Computed values

formula & symmetry & system & functional & remark & result \\
\hline
CsHS2O6F2 & C2/c & holes & r2SCAN + spin-orbit coupling & The holes are so heavy that they may hop rather than move in bands, which the calculation assumes & maximum S²σ/τ at 300 K 3.5 ×10¹⁰ W/(m K² s); maximum S²σ/τ at 600 K 2.4 ×10¹⁰ W/(m K² s); maximum S²σ/τ at 900 K 1.8 ×10¹⁰ W/(m K² s) \\
orthorhombic AgBiZrS$_4$ & Imma & electron transport & r2SCAN + spin-orbit coupling & The undoped crystal's own electrons and holes change the coefficient by 10 μV/K or more up to 10¹⁸ per cm³ at 900 K, and the second set's often at heavier doping and lower temperature too. Those values hang on the gap, and on giving electrons and holes the same relaxation time. r2SCAN usually makes a gap too narrow. HSE06 gives these bands a gap of 1.32 eV & maximum S²σ/τ at 300 K 6.3 ×10¹⁰ W/(m K² s); maximum S²σ/τ at 600 K 15 ×10¹⁰ W/(m K² s); maximum S²σ/τ at 900 K 23 ×10¹⁰ W/(m K² s) \\
alpha-(UO$_2$)$_2$(C$_2$O$_4$)(OH)$_2$·2H$_2$O & - & mobile holes (h⁺) & r2SCAN + spin-orbit coupling & - & maximum S²σ/τ at 300 K 9.6 ×10¹⁰ W/(m K² s); maximum S²σ/τ at 600 K 9.6 ×10¹⁰ W/(m K² s); maximum S²σ/τ at 900 K 8.1 ×10¹⁰ W/(m K² s) \\
rhombohedral indium(II) sulfide (InS) & R$\bar{3}$m & electron transport & r2SCAN + spin-orbit coupling & - & maximum S²σ/τ at 300 K 1.7 ×10¹⁰ W/(m K² s); maximum S²σ/τ at 600 K 5.2 ×10¹⁰ W/(m K² s); maximum S²σ/τ at 900 K 16 ×10¹⁰ W/(m K² s) \\
Zn2AlO2N & Cmc21 & holes & r2SCAN + spin-orbit coupling & - & maximum S²σ/τ at 300 K 13 ×10¹⁰ W/(m K² s); maximum S²σ/τ at 600 K 34 ×10¹⁰ W/(m K² s); maximum S²σ/τ at 900 K 44 ×10¹⁰ W/(m K² s) \\
baddeleyite-type TiO2 & P21/c & electrons & r2SCAN + spin-orbit coupling & - & maximum S²σ/τ at 300 K 23 ×10¹⁰ W/(m K² s); maximum S²σ/τ at 600 K 39 ×10¹⁰ W/(m K² s); maximum S²σ/τ at 900 K 43 ×10¹⁰ W/(m K² s) \\
rhombohedral lithium hexafluoroaurate (LiAuF$_6$) & R$\bar{3}$ & electron transport & HSE06 + spin-orbit coupling & The electrons are so heavy that they may hop rather than move in bands, which the calculation assumes & maximum S²σ/τ at 300 K 20 ×10¹⁰ W/(m K² s); maximum S²σ/τ at 600 K 17 ×10¹⁰ W/(m K² s); maximum S²σ/τ at 900 K 14 ×10¹⁰ W/(m K² s) \\
Ba2LaTaO6 & C2/m & electrons & HSE06 + spin-orbit coupling & - & maximum PF/τ at 300 K with a Seebeck coefficient of at least 100 μV/K in magnitude 13 ×10¹⁰ W/(m K² s) \\
YRhTe & F-43m & holes & HSE06 + spin-orbit coupling & - & maximum S²σ/τ at 300 K 4.3 ×10¹⁰ W/(m K² s); maximum S²σ/τ at 600 K 16 ×10¹⁰ W/(m K² s); maximum S²σ/τ at 900 K 34 ×10¹⁰ W/(m K² s) \\
monoclinic AgSn$_2$As$_3$ & Cc & mobile holes (h⁺) & HSE06 + spin-orbit coupling & - & maximum S²σ/τ at 300 K 5.4 ×10¹⁰ W/(m K² s); maximum S²σ/τ at 600 K 15 ×10¹⁰ W/(m K² s); maximum S²σ/τ at 900 K 27 ×10¹⁰ W/(m K² s) \\
monoclinic vanadia (V$_2$O$_5$) & Cc & electron transport & HSE06 + spin-orbit coupling & - & maximum S²σ/τ at 300 K 6.0 ×10¹⁰ W/(m K² s); maximum S²σ/τ at 600 K 16 ×10¹⁰ W/(m K² s); maximum S²σ/τ at 900 K 23 ×10¹⁰ W/(m K² s) \\
HgBeSe2 & I-42d & electrons & r2SCAN + spin-orbit coupling & - & maximum S²σ/τ at 300 K 1.5 ×10¹⁰ W/(m K² s); maximum S²σ/τ at 600 K 4.1 ×10¹⁰ W/(m K² s); maximum S²σ/τ at 900 K 13 ×10¹⁰ W/(m K² s) \\
tetragonal CaAgScF$_6$ & P4$_2$nm & electron transport & HSE06 + spin-orbit coupling & - & maximum S²σ/τ at 600 K 9.4 ×10¹⁰ W/(m K² s); maximum S²σ/τ at 900 K 17 ×10¹⁰ W/(m K² s) \\
monoclinic sodium tellurate(IV) (Na$_2$TeO$_3$) & P2$_1$/c & mobile holes (h⁺) & r2SCAN + spin-orbit coupling & - & maximum S²σ/τ at 300 K 6.9 ×10¹⁰ W/(m K² s); maximum S²σ/τ at 600 K 14 ×10¹⁰ W/(m K² s); maximum S²σ/τ at 900 K 19 ×10¹⁰ W/(m K² s) \\
antifluorite Rb2Te & Fm-3m & holes & r2SCAN + spin-orbit coupling & The holes are so heavy that they may hop rather than move in bands, which the calculation assumes & maximum S²σ/τ at 300 K 8.6 ×10¹⁰ W/(m K² s); maximum S²σ/τ at 600 K 6.8 ×10¹⁰ W/(m K² s); maximum S²σ/τ at 900 K 5.5 ×10¹⁰ W/(m K² s) \\
tetragonal Cd$_2$SnSiAs$_4$ & I$\bar{4}$2m & electron transport & r2SCAN + spin-orbit coupling & The undoped crystal's own electrons and holes change the coefficient by 10 μV/K or more up to 10¹⁹ per cm³ at 300 K, up to 10¹⁹ at 600 K and up to 10²⁰ at 900 K, and the second set's often at heavier doping and lower temperature too. Those values hang on the gap, and on giving electrons and holes the same relaxation time. r2SCAN usually makes a gap too narrow & maximum S²σ/τ at 300 K 4.6 ×10¹⁰ W/(m K² s); maximum S²σ/τ at 600 K 16 ×10¹⁰ W/(m K² s); maximum S²σ/τ at 900 K 36 ×10¹⁰ W/(m K² s) \\